Task: estimate the HSE result for a v<sub>Ag</sub> center in Ag<sub>2</sub>Zn<sub>3</sub>F<sub>8</sub> in C2/m, no. 12 (remark: further charges may be stable).
Answer: transition level above valence band (0/-1) 0.64 eV and transition level below conduction band (0/-1) 2.96 eV

Q: What does r²SCAN give for PdGa<sub>4</sub> in P-42<sub>1</sub>c, no. 114?
A: The resistivity times mean free path along worst axis is 19.0 ×10⁻¹⁶ Ω m².

Q: What does HSE06 + SOC give for positive charge carriers (holes) in Mg<sub>6</sub>SnO<sub>8</sub> in Fm-3m, no. 225?
A: The highest power factor over relaxation time (300 K) is 30 ×10¹⁰ W/(m K² s), the highest power factor over relaxation time (600 K) is 39 ×10¹⁰ W/(m K² s) and the highest power factor over relaxation time (900 K) is 42 ×10¹⁰ W/(m K² s).

Task: estimate the r²SCAN result for FeB-type manganese monoboride.
Answer: elastic constant (C11) 406 GPa, elastic constant (C12) 182 GPa, elastic constant (C13) 151 GPa, elastic constant (C22) 560 GPa, elastic constant (C23) 143 GPa and elastic constant (C33) 549 GPa